Computed values

[r2SCAN] Ni1 Sn1 Y1 (Pnma, orthorhombic): volume of the conventional unit cell = 243.0 Å³, number of atoms in the cell = 12
[PBE+D3(BJ)] Bi2 Sb2 Se1 Te5 (Cm, monoclinic): volume of the conventional unit cell (20 atoms) = 633.3 Å³
[PBEsol+U] Cd2ZnS2Se (Imm2): volume of the conventional unit cell = 283.0 Å³, number of formula units Z = 2, volume per atom = 23.59 Å³
[PBEsol] Hf1 O9 Pb3 Ti1 Zr1 (P3m1, trigonal): volume of the conventional unit cell (Z = 1) = 203.6 Å³
[PBE] Rb2MnF5 (P4/mmm): volume of the conventional unit cell = 160.9 Å³, number of atoms in the cell = 8, volume per atom = 20.11 Å³
[r2SCAN+rVV10, at 300 K with vibrations] chalcopyrite CdGeAs2 (I-42d): volume of the conventional unit cell = 401.6 Å³, number of atoms in the cell = 16
[PBEsol] As1 Ca2 Na2 P1 (P4mm, tetragonal): volume of the conventional unit cell (6 atoms) = 171.5 Å³
[PBE+D3] Cd1 Te2 Zn1 (P3m1, trigonal): volume of the conventional unit cell = 127.9 Å³, number of formula units Z = 1